1. RbLiSbCl6 (P312): r2SCAN+rVV10 E(VB) − E(VB−1) in the spin channel of the valence-band maximum 1.63 eV
2. zinc-blende Si$_{0.5}$Ge$_{0.5}$, complex formed by a phosphorus substitutional on silicon and the germanium vacancy, ordered alloy: DFT-r2SCAN (remark: P_Si–v_Ge(-1) can rearrange into a lower defect; P_Si(+1) can rearrange into a lower defect; v_Ge(-2) can rearrange into a lower defect) complex binding energy ($\mathrm{P_{Si}}^{+1}$ + $\mathrm{V_{Ge}}^{-2}$ ⇌ ($\mathrm{P_{Si}}$-$\mathrm{V_{Ge}}$)$^{-1}$, isolated defects minus complex) 1.55 eV
3. C15H15ClF3NO3S (P-1): r2SCAN+rVV10 F 2p orbital occupancy per atom 5.2, normalized first moment of the occupied F 2p projected density of states about the VBM -6.27 eV
4. CoLu$_{6}$Br$_{10}$ (P$\bar{1}$): r2SCAN+rVV10 E$_{f}$ -1.67 eV per atom
5. CaLa5S8 (I-4): DFT-PBEsol K$_{0}$ 79 GPa
6. In2MoSbO8 (Cmmm), at 300 K: r2SCAN+U median mean free path of heat carriers 57 nm, median group velocity of heat-carrying phonons 3.6 km/s, median lifetime of heat-carrying phonons 14 ps
7. LuLiSTe (R-3m): DFT-r2SCAN (remark: without LO-TO splitting) maximum zone-center phonon frequency (no LO-TO splitting) 316 1/cm
8. Tl$_{2}$Rb$_{3}$I$_{5}$ (C2/m), terbium substitutional on thallium, in the growth environment that most promotes this defect: r2SCAN+rVV10 with HSE06 band edges (remark: further charges may be stable) formation energy for E$_{F}$ in the middle of the band gap 0.62 eV